Computed values

Within r2SCAN, Ba5Ca7 [#25] is found to have a density of 2.54 g/cm3.